Computed values

r2SCAN+rVV10 predicts that monoclinic C18H7F5 (#15) has an average volume per atom of 11.3 Å³/atom.
DFT (r2SCAN) predicts that orthorhombic AuBi (#63) has a Drude plasma frequency of 7.59 eV, a Fermi velocity v_F (rms) of 11.3 ×10⁵ m/s, a ρ_0λ product of 10.1 ×10⁻¹⁶ Ω m², a minimum plasma energy ħω_p of 6.87 eV, a maximum plasma energy ħω_p of 8.07 eV and a figure of merit ρλ along the optimal transport axis of 9.17 ×10⁻¹⁶ Ω m².